Crystal, Symmetry, Theory, Spectral extent of optical hyperbolicity [eV], Interband ε2 averaged over 800–2500 nm
La₂PdAg, Amm2, r²SCAN, 0.00, 30
Y₂Ru, I4/mmm, r²SCAN+rVV10, 0.00, 27